{"formula": "mercury hafnium chloride (Hg₂HfCl₆)", "sg": "P1̄, No. 2", "xc": "HSE06+D3", "cell volume [Å³]": 229.9, "number of formula units Z": 1}
{"formula": "La1 P1 Rh1 Si1", "sg": "P4/nmm, No. 129", "xc": "r2SCAN", "volume of the conventional unit cell [Å³]": 160.1, "number of atoms in the cell": 8}
{"formula": "ordered Hg₀.₅Zn₀.₅S", "sg": "P6₃mc, No. 186", "xc": "PET-OMat-S (machine-learned potential)", "volume of the unit cell (8 atoms) [Å³]": 187.3}
{"formula": "potassium barium antimonide (KBaSb)", "sg": "P6̄2m, No. 189", "xc": "r2SCAN", "unit cell volume (Z = 3) [Å³]": 369.2}
{"formula": "intermetallic Ta₃Cu₂", "sg": "Fmmm, No. 69", "xc": "PET-MAD-S 1.6 (machine-learned potential)", "unit-cell volume [Å³]": 310.8, "number of formula units Z": 4}
{"formula": "intermetallic WSn₂", "sg": "P6₂22, No. 180", "xc": "PBE", "volume of the unit cell (Z = 3) [Å³]": 179.4, "volume per atom [Å³]": 19.93}
{"formula": "CsRbCaClI3", "sg": "Imm2", "xc": "r2SCAN-L", "cell volume [Å³]": 619.3, "number of formula units Z": 2}
{"formula": "ZrTeS", "sg": "P63mc", "xc": "r2SCAN+rVV10", "unit cell volume [Å³]": 163.4, "number of formula units Z": 2, "volume per atom [Å³]": 27.24}
{"formula": "S4 Se2 W2 Zr1", "sg": "P3̄m1, No. 164", "xc": "r2SCAN+rVV10", "unit cell volume (Z = 1) [Å³]": 183.8}
{"formula": "barium lanthanum selenide (BaLa₃Se₄)", "sg": "R3̄m, No. 166", "xc": "r2SCAN+rVV10", "cell volume (hexagonal axes) [Å³]": 714.2, "number of atoms in the cell": 24}
{"formula": "HfO2", "sg": "P42/nmc", "xc": "WC", "unit-cell volume (6 atoms) [Å³]": 65.42}
{"formula": "rubidium copper magnesium fluoride (Rb₂CuMgF₆)", "sg": "Pmmm, No. 47", "xc": "r2SCAN+U", "unit cell volume (Z = 1) [Å³]": 135.2}
{"formula": "BaH2", "sg": "Fm-3m", "xc": "r2SCAN", "cell volume (Z = 4) [Å³]": 253.2, "volume per atom [Å³]": 21.10}
{"formula": "gamma-trigermanium tetranitride", "sg": "Fd3̄m, No. 227", "xc": "r2SCAN", "unit cell volume (56 atoms) [Å³]": 554.5}
{"formula": "barium thorium tin carbide (Ba₂Th₃Sn₃C)", "sg": "P6₃/mcm, No. 193", "xc": "r2SCAN", "unit cell volume (18 atoms) [Å³]": 561.2, "volume per atom [Å³]": 31.18}
{"formula": "wurtzite-stannite copper cadmium germanium sulfide", "sg": "Pmn2₁, No. 31", "xc": "r2SCAN", "unit cell volume (16 atoms) [Å³]": 317.0}
{"formula": "BiS₂ (bismuth disulfide)", "sg": "C2/m, No. 12", "xc": "PBE", "conventional cell volume (24 atoms) [Å³]": 611.4}
{"formula": "CsNaTe", "sg": "P-6m2", "xc": "MS-B86bl", "conventional cell volume (3 atoms) [Å³]": 138.4}
{"formula": "Al2 Ga1 N2 P1", "sg": "Cm, No. 8", "xc": "PBEsol", "unit cell volume [Å³]": 160.6, "number of formula units Z": 2}
{"formula": "rubidium silver cadmium fluoride (RbAg₃Cd₄F₁₂)", "sg": "Im3̄, No. 204", "xc": "r2SCAN", "unit cell volume (Z = 2) [Å³]": 618.0}
{"formula": "L12-ordered CoPd₃", "xc": "EAM (force field)", "unit cell volume (4 atoms) [Å³]": 55.84}
{"formula": "ordered Hg₀.₆Zn₀.₄Te", "sg": "Cm, No. 8", "xc": "Stillinger-Weber (force field)", "volume of the conventional unit cell [Å³]": 628.9, "number of atoms in the cell": 20}
{"formula": "Al2SiO4(OH)2", "sg": "Pnma", "xc": "rVV10", "volume of the conventional unit cell (44 atoms) [Å³]": 369.2}
{"formula": "ScTaO₄ (scandium orthotantalate)", "sg": "P2₁, No. 4", "xc": "PBE", "cell volume (12 atoms) [Å³]": 134.1, "volume per atom [Å³]": 11.17}
{"formula": "zirconium rhodium copper silicide (ZrRhCuSi₂)", "sg": "I4̄m2, No. 119", "xc": "BEEF-vdW", "conventional cell volume (10 atoms) [Å³]": 150.2}
{"formula": "As4 Ga4 In1 N1", "sg": "Cm, No. 8", "xc": "r2SCAN", "conventional cell volume [Å³]": 418.8, "number of formula units Z": 2}
{"formula": "WSi2C3", "sg": "Imm2", "xc": "r2SCAN", "unit cell volume [Å³]": 134.5, "number of formula units Z": 2}
{"formula": "B2 C1 Ru2 Y1", "sg": "I4/mmm, No. 139", "xc": "PBE", "unit cell volume (12 atoms) [Å³]": 149.5}
{"formula": "Y4As3F3", "sg": "P2/m", "xc": "PBE", "volume of the unit cell [Å³]": 235.4, "number of atoms in the cell": 10}
{"formula": "C10H8", "sg": "P21/c", "xc": "LDA", "unit cell volume (Z = 2) [Å³]": 307.0}
{"formula": "barium ruthenium hydride (Ba₂RuH₆)", "sg": "Fm3̄m, No. 225", "xc": "PBEsol", "volume of the conventional unit cell [Å³]": 502.1, "number of atoms in the cell": 36}
{"formula": "β-elemental tin", "xc": "PBE+D2", "volume of the conventional unit cell [Å³]": 108.0, "number of atoms in the cell": 4}